Computed values

| Formula | Symmetry | Method | Result |
|---|---|---|---|
| Rb$_4$KH$_5$ | R-3m | r2SCAN+D4 | cell volume V (hexagonal axes) 767.1 Å³; number of atoms in the cell 30 |
| Zn3SeTe2 | P-4m2 | Stillinger-Weber (force field) | cell volume V (Z = 2) 318.0 Å³ |
| Mo$_5$Ge$_3$ | P6$_3$/mcm | revTPSS | cell volume V (Z = 2) 240.3 Å³ |
| Na2CdSe2 | Ibam | r2SCAN+rVV10 | cell volume V 512.8 Å³; number of atoms in the cell 20; volume per atom 25.64 Å³ |
| AgTeOF5 | C2/c | DFT-r2SCAN | cell volume V (32 atoms) 489.3 Å³ |
| Au2Hg | Immm | r2SCAN+rVV10 | cell volume V (6 atoms) 110.3 Å³; volume per atom 18.38 Å³ |
| Mn$_2$Fe$_4$GeGa | Amm2 | DFT-PBEsol | cell volume V 181.6 Å³; number of atoms in the cell 16 |
| KC$_3$H | Imma | DFT-r2SCAN | cell volume V 277.2 Å³; number of formula units Z 4; volume per atom 13.86 Å³ |